Calculated properties

Calculations on Al_{Sn} in SnCa2O4 [Pbam] (in the growth that favours it most) with r²SCAN with HSE06 band edges yield a formation energy with Fermi level at valence band top (charge +2) of 0.69 eV, a formation energy with Fermi level at valence band top (charge +1) of 1.30 eV, a formation energy with Fermi level at valence band top (charge 0) of 2.19 eV and a formation energy with Fermi level at valence band top (charge -1) of 3.40 eV. With r²SCAN with HSE06 band edges, we obtain for Ho_{Zn} in ZnMg3O4 [Cm] (in the growth that favours it most) (remark: further charges may be stable) a formation energy with Fermi level at valence band top (charge +1) of -1.91 eV and a formation energy with Fermi level at valence band top (charge 0) of 2.30 eV. Calculations on V_{Sn} in SnHgAg2Te2S2 [C2] (in the growth that favours it most) with r²SCAN+rVV10 with HSE06 band edges (remark: further charges may be stable) yield a formation energy with Fermi level at valence band top (charge +2) of 0.68 eV, a formation energy with Fermi level at valence band top (charge +1) of 1.25 eV, a formation energy with Fermi level at valence band top (charge 0) of 1.79 eV, a formation energy with Fermi level at valence band top (charge -1) of 2.46 eV and a formation energy with Fermi level at valence band top (charge -2) of 2.88 eV. Calculations on H_{i} in TaInSr2O6 [C2/m] (in the growth that favours it most) with r²SCAN with HSE06 band edges (remark: further charges may be stable) yield a formation energy with Fermi level at valence band top (charge +1) of -1.85 eV and a formation energy with Fermi level at valence band top (charge -1) of 6.49 eV. With r²SCAN with HSE06 band edges, we obtain for C_{O} in Cd3As2O8 [P21/c] (site 4e at 0.12 0.56 0.11, in the growth that favours it most) (remark: further charges may be stable) a formation energy with Fermi level at valence band top (charge +4) of -4.64 eV, a formation energy with Fermi level at valence band top (charge +1) of 1.67 eV, a formation energy with Fermi level at valence band top (charge 0) of 4.64 eV and a formation energy with Fermi level at valence band top (charge -1) of 8.51 eV. Calculations on Ni_{Al} in Al2SbAs [I-42d] (in the growth that favours it most) with r²SCAN+rVV10 with HSE06 band edges yield a formation energy with Fermi level at valence band top (charge +2) of 2.74 eV, a formation energy with Fermi level at valence band top (charge +1) of 2.31 eV, a formation energy with Fermi level at valence band top (charge 0) of 2.35 eV, a formation energy with Fermi level at valence band top (charge -1) of 3.00 eV, a formation energy with Fermi level at valence band top (charge -2) of 4.67 eV and a formation energy with Fermi level at valence band top (charge -3) of 7.02 eV. With r²SCAN+rVV10 with HSE06 band edges, we obtain for V_{Zr} in Ruddlesden-Popper ZrBa2S4 (in the growth that favours it most) (remark: The perfect crystal gains by a distortion that a defect or a carrier set off in another calculation, so it is probably unstable at 0 K, and these numbers are for the undistorted form) a formation energy with Fermi level at valence band top (charge +2) of -0.13 eV, a formation energy with Fermi level at valence band top (charge 0) of 2.04 eV, a formation energy with Fermi level at valence band top (charge -1) of 3.92 eV, a formation energy with Fermi level at valence band top (charge -2) of 4.86 eV, a formation energy with Fermi level at valence band top (charge -3) of 6.59 eV and a formation energy with Fermi level at valence band top (charge -4) of 7.81 eV. Calculations on Al on Si's site in hexagonal diamond Si [P63/mmc] (in the growth that favours it most) with r²SCAN with HSE06 band edges yield a formation energy with Fermi level at valence band top (charge 0) of 1.05 eV and a formation energy with Fermi level at valence band top (charge -1) of 1.09 eV. Calculations on Nd_{Na} in Al6NaRb2F21 [C2] (in the growth that favours it most) with r²SCAN with HSE06 band edges (remark: further charges may be stable; By its imaginary polar vibration the perfect crystal would distort at 0 K, and these numbers are for the undistorted form) yield a formation energy with Fermi level at valence band top (charge +2) of -12.17 eV, a formation energy with Fermi level at valence band top (charge +1) of -4.37 eV and a formation energy with Fermi level at valence band top (charge 0) of 5.13 eV. Calculations on Cl on Se's site in PtGeSe [Pca21] (in the growth that favours it most) with r²SCAN with HSE06 band edges (remark: further charges may be stable) yield a formation energy with Fermi level at valence band top (charge +1) of -0.07 eV and a formation energy with Fermi level at valence band top (charge 0) of 0.78 eV. Calculations on Mo on S's site in 3R-MoS2 [R3m] (site 3a at 0 0 0.25, in the growth that favours it most) with r²SCAN+rVV10 with HSE06 band edges yield a formation energy with Fermi level at valence band top (charge +2) of 3.19 eV, a formation energy with Fermi level at valence band top (charge +1) of 2.68 eV, a formation energy with Fermi level at valence band top (charge 0) of 3.22 eV, a formation energy with Fermi level at valence band top (charge -1) of 4.08 eV and a formation energy with Fermi level at valence band top (charge -2) of 6.38 eV. Calculations on interstitial O in CuAsO4 [C2/m] (in equilibrium with the phases into which the crystal would decompose) with r²SCAN+rVV10 with HSE06 band edges yield a formation energy with Fermi level at valence band top (charge +2) of 0.43 eV, a formation energy with Fermi level at valence band top (charge +1) of 0.29 eV, a formation energy with Fermi level at valence band top (charge 0) of 1.64 eV and a formation energy with Fermi level at valence band top (charge -1) of 3.81 eV. Calculations on V_{Cu} in CuSrAs [P63/mmc] (in the growth that favours it most) with r²SCAN with HSE06 band edges yield a formation energy with Fermi level at valence band top (charge 0) of -0.04 eV and a formation energy with Fermi level at valence band top (charge -1) of -0.04 eV. With r²SCAN with HSE06 band edges, we obtain for Fe_{Y} in X1 phase Y2SiO5 (site 4e at 0.03 0.13 0.23, in the growth that favours it most) a formation energy with Fermi level at valence band top (charge -1) of 4.50 eV and a formation energy with Fermi level at valence band top (charge -2) of 10.03 eV. With r²SCAN with HSE06 band edges, we obtain for Al_{Zr} in Zr2N2Se [P63/mmc] (in the growth that favours it most) a formation energy with Fermi level at valence band top (charge 0) of 2.75 eV and a formation energy with Fermi level at valence band top (charge -1) of 2.77 eV. Calculations on La_{Ca} in MgCaBaAsP [Cmc21] (in the growth that favours it most) with r²SCAN+rVV10 with HSE06 band edges (remark: further charges may be stable) yield a formation energy with Fermi level at valence band top (charge +1) of -0.68 eV and a formation energy with Fermi level at valence band top (charge 0) of 0.61 eV.